With r²SCAN+U, we obtain for RbFeSe2O8 [P321] a Bader volume averaged over Rb sites of 26.7 Å^3, a Bader volume averaged over Fe sites of 8.1 Å^3, a Bader volume averaged over Se sites of 8.5 Å^3 and a Bader volume averaged over O sites of 16.8 Å^3. Calculations on W at the C position (WC) in 4H-SiC (on the 2b lattice site, (x, y, z) = (1/3, 2/3, 0.44)) with HSE06 (remark: further charges may be stable) yield a ZPL energy for hole capture by the 0 charge state of 1.75 eV, a lattice reorganization energy λ (h⁺ capture, initial q = 0) of 0.24 eV, an average phonon energy ⟨ħω⟩ for hole trapping at a defect of charge 0 of 86 meV, a lower bound on the Huang–Rhys factor S for hole capture in charge state 0 of 2.8 and a classical hole capture barrier (q = 0) of 2.38 eV. Calculations on Rh3NiCo2 [Cmmm] with r2SCAN yield a mean Bader effective charge QB of Co of 0.39 e, a mean Bader effective charge QB of Ni of 0.16 e and a mean Bader effective charge QB of Rh of -0.31 e. Calculations on Mn6Co5Pt [Immm] with r2SCAN yield a Pt magnetic moment of 0.31 Bohr magnetons. With r2SCAN, we obtain for InLa2N3 [Pnma] a calculated lowest direct bandgap of 1.46 eV and a calculated energy gap including spin-orbit interaction of 1.37 eV. With r2SCAN, we obtain for Co2MgY3 [P4/mmm] a Bader volume averaged over Y sites of 18.2 Å^3, a Bader volume averaged over Mg sites of 28.8 Å^3 and a Bader volume averaged over Co sites of 25.8 Å^3. Calculations on H2SO4 [C2/c] with r²SCAN+rVV10 yield a mean Bader effective charge QB of H of 0.68 e, a mean Bader effective charge QB of S of 4.07 e and a mean Bader effective charge QB of O of -1.36 e. Calculations on SnAu8 [Immm] with r2SCAN yield a PDOS(EF) of gold 5d orbitals per eV per atom of Au of 0.098, a PDOS(EF) of tin 5s orbitals per eV per atom of Sn of 0.14 and a PDOS(EF) of tin 5p orbitals per eV per atom of Sn of 0.54. Calculations on Sr3HgF8 [Pm-3m] with r2SCAN yield a longitudinal wave speed cL in a polycrystal of 4.753 km/s, an isotropic aggregate VS of 2.359 km/s and a Debye temperature from elastic constants of 314.4 K. Calculations on CsAuCl3(001) (I4/mmm) grown on Ar(100) (Fm-3m) with r²SCAN+rVV10 yield a work of separation of 0.0255 J m⁻², a closest atomic contact across the interface of 4.46 Å and an interface dipole potential of -0.0733 eV. Calculations on Lu2BiO2 [I4/mmm] (at 2.5 GPa) with PBEsol yield a mean atomic volume of 18.1 A^3/atom. Calculations on SnCoLa4 [C2/m] with r2SCAN yield an E_form of -0.37 eV/atom. With r2SCAN, we obtain for α-PbO2 an ε1 at 633 nm of 6.3 and an imaginary part of the dielectric function at 633 nm of 2.9. Calculations on BiAuS2 [R-3m] (+1.5% isotropic strain within the (0001) plane) with PBEsol yield a mean atomic volume of 28.6 A^3/atom. With r²SCAN+rVV10, we obtain for monolayer PdSe2 on In(101) an energy per unit area to separate the interface into unrelaxed slabs of 0.635 J m⁻², a height of the monolayer above the substrate surface of 2.68 Å, a WF of the contact of 3.94 eV and a change in vacuum level upon adsorption of the 2D material of 0.519 eV. With PBEsol, we obtain for Co4SiGe [Pmn21] a magnetization M of 0.18 μB/atom. With r2SCAN, we obtain for CoTa2 [I4/mcm] a second-order elastic constant C11 of 363 GPa, a second-order elastic constant C12 of 201 GPa, a second-order elastic constant C13 of 150 GPa, a second-order elastic constant C33 of 404 GPa, a second-order elastic constant C44 of 81.8 GPa and a second-order elastic constant C66 of 54.0 GPa. Calculations on PbSrF6 [R-3] with HLE17 yield a calculated lowest direct band-gap energy E_dir of 3.717 eV. With r2SCAN, we obtain for a neutral Ge vacancy in Sc3Co2Ge3 [Cmcm] (site 8f at 0 0.12 0.04, Ge-rich) an unrelaxed defect formation energy of 3.22 eV and a total moment difference (final − initial) of 1.4 Bohr magnetons. Calculations on Na2HgO2(110) (I4/mmm) grown on ZnSe(110) (F-43m) with r²SCAN+rVV10 yield a work of separation of 0.477 J m⁻², a closest atomic contact across the interface of 1.98 Å and an interface dipole potential of -2.10 eV. Calculations on K2ClF6 [C2/m] with HSE06 yield a maximum magnitude of the atomic-sphere moment μ(F) of 0.28 Bohr magnetons and a maximum magnitude of the atomic-sphere moment μ(Cl) of 0.24 Bohr magnetons. With r2SCAN, we obtain for WB4 [P63/mmc] a C33 of 1006 GPa, a C44 of 183.5 GPa, a Poisson's ratio (Voigt–Reuss–Hill average) of 0.200, a longitudinal wave speed cL in a polycrystal of 8.189 km/s, an isotropic aggregate VS of 5.016 km/s and a Debye temperature from elastic constants of 815.1 K. Calculations on CoIr [R-3m] with r2SCAN yield a magnetization M of 0.00 μB/atom. With HSE06, we obtain for Lu2BaO4 [Pnma] a mean atomic volume of 14.9 A^3/atom.